Task: estimate the r²SCAN+U result for cubic Ni3O12SrTi4 (space group Im-3).
Answer: unit cell volume 415.2 Å³, number of atoms in the cell 40 and volume per atom 10.38 Å³

Q: What does rVV10 give for trigonal Mn2S6Ti (space group P-3m1)?
A: The conventional cell volume (9 atoms) is 167.1 Å³ and the volume per atom is 18.56 Å³.

Task: estimate the r2SCAN meta-GGA result for monoclinic EuH2IO2 (space group P21/m).
Answer: unit cell volume 184.0 Å³ and number of atoms in the cell 12

Task: estimate the rigid-ion Morse (force field) result for triclinic Ge2O8SiSn (space group P-1).
Answer: volume of the conventional unit cell 116.7 Å³ and number of formula units Z 1